Computed values

Formula  Space group  System  Functional  Remark  Result
orthorhombic SrAu3Al2  #62  neutral Al-site vacancy (V_Al), Al-rich  r2SCAN  ends as Au on Al's site beside a vacancy of Au  unrelaxed formation energy 1.91 eV
hexagonal LaIrIn  #189  neutral La-site vacancy (V_La), La-rich  r2SCAN  -  unrelaxed formation energy 4.31 eV; change of net moment 0.0 μB
tetragonal Ba2ScO4  #139  neutral O-site vacancy (V_O), site 4e at 0 0 0.16, O-rich  r2SCAN  -  unrelaxed formation energy 1.48 eV; change of net moment -2 μB
tetragonal LaNiSi  #109  neutral La-site vacancy (V_La), La-rich  r2SCAN  -  unrelaxed formation energy 4.60 eV; change of net moment 0.0 μB
hexagonal Ca5Ir3O12  #189  neutral Ir-site vacancy (V_Ir), Ir-rich  r2SCAN  -  unrelaxed formation energy 8.62 eV
monoclinic ScNb2O6  #14  neutral Sc-site vacancy (V_Sc), Sc-rich  r2SCAN  -  unrelaxed formation energy 7.18 eV
cubic Ga7AlAs8  #216  neutral Ga-site vacancy (V_Ga), site 4a at 0 0 0, Ga-rich  r2SCAN  -  unrelaxed formation energy 4.06 eV
orthorhombic perovskite YGaO3  -  neutral Ga-site vacancy (V_Ga), Ga-rich  r2SCAN  -  unrelaxed formation energy 10.68 eV; change of net moment 1 μB